DFT results

| formula | space group | case | functional | remark | result |
|---|---|---|---|---|---|
| Cu2InAlSeS3 | P1 | holes | r2SCAN + spin-orbit coupling | The undoped crystal's own electrons and holes change the coefficient by 10 μV/K or more up to 10¹⁸ per cm³ at 900 K, and the second set's often at heavier doping and lower temperature too. Those values hang on the gap, and on giving electrons and holes the same relaxation time. r2SCAN usually makes a gap too narrow. HSE06 gives these bands a gap of 1.87 eV | S at carrier concentration 1e+18 cm⁻³ and T = 600 K 718 μV K⁻¹; S at carrier concentration 1e+19 cm⁻³ and T = 600 K 521 μV K⁻¹; S at carrier concentration 1e+20 cm⁻³ and T = 600 K 328 μV K⁻¹; S at carrier concentration 1e+21 cm⁻³ and T = 600 K 164 μV K⁻¹ |
| WO₂F₂ | Pmc2₁ | electron transport | r2SCAN + spin-orbit coupling | - | S at carrier concentration 1e+18 cm⁻³ and T = 600 K -615 μV K⁻¹; S at carrier concentration 1e+19 cm⁻³ and T = 600 K -417 μV K⁻¹; S at carrier concentration 1e+20 cm⁻³ and T = 600 K -219 μV K⁻¹; S at carrier concentration 1e+21 cm⁻³ and T = 600 K -49 μV K⁻¹ |
| YO(OH) | P21/m | electrons | r2SCAN + spin-orbit coupling | - | S at carrier concentration 1e+18 cm⁻³ and T = 600 K -502 μV K⁻¹; S at carrier concentration 1e+19 cm⁻³ and T = 600 K -307 μV K⁻¹; S at carrier concentration 1e+20 cm⁻³ and T = 600 K -137 μV K⁻¹; S at carrier concentration 1e+21 cm⁻³ and T = 600 K -96 μV K⁻¹ |
| Ga₄TiO₈ (gallium titanium oxide) | C2/m | valence-band holes | r2SCAN + spin-orbit coupling | The holes are so heavy that they may hop rather than move in bands, which the calculation assumes | S at carrier concentration 1e+18 cm⁻³ and T = 600 K 804 μV K⁻¹; S at carrier concentration 1e+19 cm⁻³ and T = 600 K 606 μV K⁻¹; S at carrier concentration 1e+20 cm⁻³ and T = 600 K 409 μV K⁻¹; S at carrier concentration 1e+21 cm⁻³ and T = 600 K 220 μV K⁻¹ |
| ZnSb₂F₁₂ | P1̄ | electron transport | r2SCAN + spin-orbit coupling | - | S at carrier concentration 1e+18 cm⁻³ and T = 600 K -534 μV K⁻¹; S at carrier concentration 1e+19 cm⁻³ and T = 600 K -337 μV K⁻¹; S at carrier concentration 1e+20 cm⁻³ and T = 600 K -155 μV K⁻¹; S at carrier concentration 1e+21 cm⁻³ and T = 600 K -39 μV K⁻¹ |
| ZnBa₂SbP | P2₁/m | valence-band holes | HSE06 + spin-orbit coupling | - | S at carrier concentration 1e+18 cm⁻³ and T = 600 K 484 μV K⁻¹; S at carrier concentration 1e+19 cm⁻³ and T = 600 K 291 μV K⁻¹; S at carrier concentration 1e+20 cm⁻³ and T = 600 K 124 μV K⁻¹ |
| TlCu₂TaS₄ (thallium copper tantalum sulfide) | Ama2 | electron transport | r2SCAN + spin-orbit coupling | - | S at carrier concentration 1e+18 cm⁻³ and T = 600 K -684 μV K⁻¹; S at carrier concentration 1e+19 cm⁻³ and T = 600 K -486 μV K⁻¹; S at carrier concentration 1e+20 cm⁻³ and T = 600 K -292 μV K⁻¹; S at carrier concentration 1e+21 cm⁻³ and T = 600 K -121 μV K⁻¹ |
| KNa₃WO₅ (potassium sodium tungsten oxide) | C2/m | electron transport | HSE06 + spin-orbit coupling | The electrons are so heavy that they may hop rather than move in bands, which the calculation assumes | S at carrier concentration 1e+18 cm⁻³ and T = 600 K -802 μV K⁻¹; S at carrier concentration 1e+19 cm⁻³ and T = 600 K -604 μV K⁻¹; S at carrier concentration 1e+20 cm⁻³ and T = 600 K -405 μV K⁻¹; S at carrier concentration 1e+21 cm⁻³ and T = 600 K -205 μV K⁻¹ |
| ZnS (zinc sulfide) | P3m1 | valence-band holes | r2SCAN + spin-orbit coupling | - | S at carrier concentration 1e+18 cm⁻³ and T = 600 K 665 μV K⁻¹; S at carrier concentration 1e+19 cm⁻³ and T = 600 K 468 μV K⁻¹; S at carrier concentration 1e+20 cm⁻³ and T = 600 K 275 μV K⁻¹; S at carrier concentration 1e+21 cm⁻³ and T = 600 K 111 μV K⁻¹ |
| α-SnO | P4/nmm | valence-band holes | r2SCAN + spin-orbit coupling | The undoped crystal's own electrons and holes change the coefficient by 10 μV/K or more up to 10²⁰ per cm³ at 300 K, up to 10²⁰ at 600 K and up to 10²⁰ at 900 K, and the second set's often at heavier doping and lower temperature too. Those values, of which some even have their sign reversed, hang on the gap, and on giving electrons and holes the same relaxation time. r2SCAN usually makes a gap too narrow. HSE06 gives these bands a gap of 0.27 eV | S at carrier concentration 1e+18 cm⁻³ and T = 600 K -88 μV K⁻¹; S at carrier concentration 1e+19 cm⁻³ and T = 600 K -73 μV K⁻¹; S at carrier concentration 1e+20 cm⁻³ and T = 600 K 93 μV K⁻¹; S at carrier concentration 1e+21 cm⁻³ and T = 600 K 69 μV K⁻¹ |
| ZrMoO₅ (zirconium molybdenum oxide) | C2/c | electron transport | HSE06 + spin-orbit coupling | - | S at carrier concentration 1e+18 cm⁻³ and T = 600 K -640 μV K⁻¹; S at carrier concentration 1e+19 cm⁻³ and T = 600 K -443 μV K⁻¹; S at carrier concentration 1e+20 cm⁻³ and T = 600 K -253 μV K⁻¹; S at carrier concentration 1e+21 cm⁻³ and T = 600 K -103 μV K⁻¹ |
| In₄B₆O₁₅ | R3 | valence-band holes | HSE06 + spin-orbit coupling | - | S at carrier concentration 1e+18 cm⁻³ and T = 600 K 734 μV K⁻¹; S at carrier concentration 1e+19 cm⁻³ and T = 600 K 536 μV K⁻¹; S at carrier concentration 1e+20 cm⁻³ and T = 600 K 337 μV K⁻¹; S at carrier concentration 1e+21 cm⁻³ and T = 600 K 134 μV K⁻¹ |
| chalcopyrite SnCdP₂ | - | valence-band holes | HSE06 + spin-orbit coupling | - | S at carrier concentration 1e+18 cm⁻³ and T = 600 K 594 μV K⁻¹; S at carrier concentration 1e+19 cm⁻³ and T = 600 K 398 μV K⁻¹; S at carrier concentration 1e+20 cm⁻³ and T = 600 K 221 μV K⁻¹; S at carrier concentration 1e+21 cm⁻³ and T = 600 K 87 μV K⁻¹ |
| Y₄Te₃S₄ | C2/m | valence-band holes | r2SCAN + spin-orbit coupling | - | S at carrier concentration 1e+18 cm⁻³ and T = 600 K 694 μV K⁻¹; S at carrier concentration 1e+19 cm⁻³ and T = 600 K 496 μV K⁻¹; S at carrier concentration 1e+20 cm⁻³ and T = 600 K 299 μV K⁻¹; S at carrier concentration 1e+21 cm⁻³ and T = 600 K 109 μV K⁻¹ |
| SrTa2O3(PO4)2 | R-3m | holes | HSE06 + spin-orbit coupling | - | S at carrier concentration 1e+18 cm⁻³ and T = 600 K 792 μV K⁻¹; S at carrier concentration 1e+19 cm⁻³ and T = 600 K 593 μV K⁻¹; S at carrier concentration 1e+20 cm⁻³ and T = 600 K 395 μV K⁻¹; S at carrier concentration 1e+21 cm⁻³ and T = 600 K 194 μV K⁻¹ |
| Ag₂O₃ (silver oxide) | Fdd2 | valence-band holes | r2SCAN + spin-orbit coupling | The undoped crystal's own electrons and holes change the coefficient by 10 μV/K or more up to 10¹⁹ per cm³ at 600 K and up to 10²⁰ at 900 K, and the second set's often at heavier doping and lower temperature too. Those values, of which some even have their sign reversed, hang on the gap, and on giving electrons and holes the same relaxation time. r2SCAN usually makes a gap too narrow. HSE06 gives these bands a gap of 1.71 eV | S at carrier concentration 1e+18 cm⁻³ and T = 600 K -166 μV K⁻¹; S at carrier concentration 1e+19 cm⁻³ and T = 600 K 582 μV K⁻¹; S at carrier concentration 1e+20 cm⁻³ and T = 600 K 431 μV K⁻¹; S at carrier concentration 1e+21 cm⁻³ and T = 600 K 238 μV K⁻¹ |
| half-Heusler CuMgSb | - | valence-band holes | HSE06 + spin-orbit coupling | - | S at carrier concentration 1e+18 cm⁻³ and T = 600 K -1 μV K⁻¹; S at carrier concentration 1e+19 cm⁻³ and T = 600 K -1 μV K⁻¹; S at carrier concentration 1e+20 cm⁻³ and T = 600 K 1 μV K⁻¹; S at carrier concentration 1e+21 cm⁻³ and T = 600 K 21 μV K⁻¹ |
| orthorhombic SnCa₂ | - | electron transport | HSE06 + spin-orbit coupling | - | S at carrier concentration 1e+18 cm⁻³ and T = 600 K -268 μV K⁻¹; S at carrier concentration 1e+19 cm⁻³ and T = 600 K -370 μV K⁻¹; S at carrier concentration 1e+20 cm⁻³ and T = 600 K -200 μV K⁻¹; S at carrier concentration 1e+21 cm⁻³ and T = 600 K -74 μV K⁻¹ |
| Cu₂AgSbSe₄ | I4̄2m | electron transport | r2SCAN + spin-orbit coupling | The undoped crystal's own electrons and holes change the coefficient by 10 μV/K or more up to 10²⁰ per cm³ at 300 K, up to 10²⁰ at 600 K and up to 10²¹ at 900 K, and the second set's often at heavier doping and lower temperature too. Those values, of which some even have their sign reversed, hang on the overlap, and on giving electrons and holes the same relaxation time. r2SCAN can close a real gap | S at carrier concentration 1e+18 cm⁻³ and T = 600 K 9 μV K⁻¹; S at carrier concentration 1e+19 cm⁻³ and T = 600 K 1 μV K⁻¹; S at carrier concentration 1e+20 cm⁻³ and T = 600 K -57 μV K⁻¹; S at carrier concentration 1e+21 cm⁻³ and T = 600 K -66 μV K⁻¹ |
| Cu₂MgSnTe₄ (copper magnesium tin telluride) | I4̄2m | valence-band holes | r2SCAN + spin-orbit coupling | The undoped crystal's own electrons and holes change the coefficient by 10 μV/K or more up to 10¹⁹ per cm³ at 600 K and up to 10²⁰ at 900 K, and the second set's often at heavier doping and lower temperature too. Those values, of which some even have their sign reversed, hang on the gap, and on giving electrons and holes the same relaxation time. r2SCAN usually makes a gap too narrow. HSE06 gives these bands a gap of 0.75 eV | S at carrier concentration 1e+18 cm⁻³ and T = 600 K -14 μV K⁻¹; S at carrier concentration 1e+19 cm⁻³ and T = 600 K 269 μV K⁻¹; S at carrier concentration 1e+20 cm⁻³ and T = 600 K 175 μV K⁻¹; S at carrier concentration 1e+21 cm⁻³ and T = 600 K 71 μV K⁻¹ |
| Cu2HgSnTe4 | I-42m | holes | r2SCAN + spin-orbit coupling | The undoped crystal's own electrons and holes change the coefficient by 10 μV/K or more up to 10²⁰ per cm³ at 300 K, up to 10²⁰ at 600 K and up to 10²⁰ at 900 K, and the second set's often at heavier doping and lower temperature too. Those values, of which some even have their sign reversed, hang on the overlap, and on giving electrons and holes the same relaxation time. r2SCAN can close a real gap. HSE06 gives these bands a gap of 0.19 eV | S at carrier concentration 1e+18 cm⁻³ and T = 600 K -19 μV K⁻¹; S at carrier concentration 1e+19 cm⁻³ and T = 600 K -13 μV K⁻¹; S at carrier concentration 1e+20 cm⁻³ and T = 600 K 34 μV K⁻¹; S at carrier concentration 1e+21 cm⁻³ and T = 600 K 68 μV K⁻¹ |
| MgZn₃S₄ (magnesium zinc sulfide) | Pm | electron transport | r2SCAN + spin-orbit coupling | - | S at carrier concentration 1e+18 cm⁻³ and T = 600 K -389 μV K⁻¹; S at carrier concentration 1e+19 cm⁻³ and T = 600 K -200 μV K⁻¹; S at carrier concentration 1e+20 cm⁻³ and T = 600 K -65 μV K⁻¹ |
| LiSi₂N₃ | Cmc2₁ | valence-band holes | r2SCAN + spin-orbit coupling | - | S at carrier concentration 1e+18 cm⁻³ and T = 600 K 767 μV K⁻¹; S at carrier concentration 1e+19 cm⁻³ and T = 600 K 568 μV K⁻¹; S at carrier concentration 1e+20 cm⁻³ and T = 600 K 370 μV K⁻¹; S at carrier concentration 1e+21 cm⁻³ and T = 600 K 177 μV K⁻¹ |
| CdZrF₆ (cadmium zirconium fluoride) | Fm3̄m | electron transport | HSE06 + spin-orbit coupling | - | S at carrier concentration 1e+18 cm⁻³ and T = 600 K -534 μV K⁻¹; S at carrier concentration 1e+19 cm⁻³ and T = 600 K -337 μV K⁻¹; S at carrier concentration 1e+20 cm⁻³ and T = 600 K -156 μV K⁻¹; S at carrier concentration 1e+21 cm⁻³ and T = 600 K -51 μV K⁻¹ |